GeV4Te4S4 [F-43m, No. 216] by r²SCAN → square root of the per-axis mean-square displacement (MSD) of Ge at 298 K 0.087 Å, square root of the per-axis mean-square displacement (MSD) of V at 298 K 0.094 Å, square root of the per-axis mean-square displacement (MSD) of Te at 298 K 0.092 Å, square root of the per-axis mean-square displacement (MSD) of S at 298 K 0.100 Å